According to DFT-PBEsol, Ti<sub>4</sub>PdCu [#65] has a unit-cell volume of 183.6 Å³ and a number of atoms in the cell of 12. At the DFT-r2SCAN level, Dy<sub>4</sub>Ni<sub>3</sub>Ge [#25] shows a unit-cell volume of 163.9 Å³ and a number of atoms in the cell of 8. At the DFT-r2SCAN level, La<sub>3</sub>Ta<sub>2</sub>P<sub>2</sub>N<sub>4</sub> [#139] shows a unit-cell volume of 381.7 Å³, a number of atoms in the cell of 22 and a volume per atom of 17.35 Å³. At the Tersoff (force field) level, zinc-blende SiGe [F-43m] shows a unit-cell volume (8 atoms) of 170.2 Å³ and a volume per atom of 21.27 Å³. At the r2SCAN+rVV10 level, Rb<sub>2</sub>HfOF<sub>4</sub> [#62] shows a unit-cell volume of 552.3 Å³ and a number of formula units Z of 4. According to DFT-PBEsol, Lu6Se5 [C2/m] has a unit-cell volume of 494.2 Å³, a number of formula units Z of 2 and a volume per atom of 22.46 Å³. At the DFT-r2SCAN level, Al<sub>5</sub>P<sub>2</sub>AsN<sub>2</sub> [#119] shows a unit-cell volume of 321.2 Å³, a number of formula units Z of 2 and a volume per atom of 16.06 Å³. At the r2SCAN+rVV10 level, Ac<sub>2</sub>PbSe [#63] shows a unit-cell volume of 551.0 Å³ and a number of atoms in the cell of 16. According to DFT-PBE, monoclinic InGaAl₂O₆ [Cm] has a unit-cell volume of 223.8 Å³ and a number of formula units Z of 2. At the DFT-r2SCAN level, RbSc<sub>15</sub>O<sub>4</sub> [#187] shows a unit-cell volume of 414.2 Å³, a number of atoms in the cell of 20 and a volume per atom of 20.71 Å³. At the DFT (LDA) level, Na<sub>2</sub>SnCd<sub>2</sub>Te<sub>4</sub> [#12] shows a unit-cell volume (Z = 2) of 531.4 Å³. At the GFN1-xTB (tight binding) level, Sn<sub>5</sub>Si<sub>3</sub> [#156] shows a unit-cell volume of 233.2 Å³ and a number of atoms in the cell of 8. At the DFT-r2SCAN level, La2O2Te [I4/mmm] shows a unit-cell volume of 224.4 Å³ and a number of atoms in the cell of 10. According to AM05, PtNiGe [P4/nmm] has a unit-cell volume (6 atoms) of 80.28 Å³. According to DFT-r2SCAN, YSbO<sub>4</sub> [#88] has a unit-cell volume of 301.9 Å³ and a number of atoms in the cell of 24. According to DFT-PBEsol, Pt<sub>9</sub>LiAg<sub>2</sub> [#164] has a unit-cell volume of 178.7 Å³ and a number of atoms in the cell of 12. According to DFT-PBEsol, Cs<sub>2</sub>CdH<sub>4</sub> [#139] has a unit-cell volume (14 atoms) of 271.9 Å³. At the rev-vdW-DF2 level, SnZnSSe [#156] shows a unit-cell volume (8 atoms) of 207.9 Å³. According to DFT-r2SCAN, LaRhAl<sub>6</sub> [#123] has a unit-cell volume of 153.8 Å³, a number of formula units Z of 1 and a volume per atom of 19.22 Å³. According to DFT (LDA), Hf3NbCN3 [P4/mmm] has a unit-cell volume (8 atoms) of 89.16 Å³. According to PET-OMat-S (machine-learned potential), InGa<sub>2</sub>ScN<sub>4</sub> [#156] has a unit-cell volume of 108.5 Å³ and a number of atoms in the cell of 8. According to DFT-r2SCAN, SmGdCrNiSi<sub>4</sub> [#59] has a unit-cell volume of 278.1 Å³ and a number of formula units Z of 2. At the MACE-MPA-0 (machine-learned potential) level, Ti<sub>3</sub>Co<sub>13</sub> [#187] shows a unit-cell volume of 184.8 Å³ and a number of formula units Z of 1. At the r2SCAN+rVV10 level, HgScAsI2 [R3m] shows a unit-cell volume (hexagonal axes) of 458.1 Å³ and a number of atoms in the cell of 15. At the PET-MAD-S 1.6 (machine-learned potential) level, MoTaAs3 [C2/m] shows a unit-cell volume of 370.0 Å³ and a number of atoms in the cell of 20. At the SevenNet-0 (machine-learned potential) level, Li<sub>4</sub>Fe<sub>4</sub>S<sub>4</sub>Te<sub>3</sub>Se [#156] shows a unit-cell volume of 332.3 Å³ and a number of formula units Z of 1. According to HSE06+D3, chalcopyrite AgGaS<sub>2</sub> has a unit-cell volume (16 atoms) of 333.8 Å³. According to DFT-PBEsol, HfTiN<sub>2</sub> [#12] has a unit-cell volume of 166.8 Å³, a number of formula units Z of 4 and a volume per atom of 10.43 Å³. At the DFT-PBEsol level, BaSn [#123] shows a unit-cell volume (Z = 1) of 68.99 Å³. At the DFT-r2SCAN level, RbHgScF<sub>6</sub> [#149] shows a unit-cell volume of 172.9 Å³ and a number of atoms in the cell of 9. At the PET-OMAD-S (machine-learned potential) level, MgHgS<sub>2</sub> [#59] shows a unit-cell volume (8 atoms) of 152.0 Å³. At the DFT-PBEsol level, orthorhombic perovskite SmScO<sub>3</sub> shows a unit-cell volume (Z = 4) of 248.8 Å³.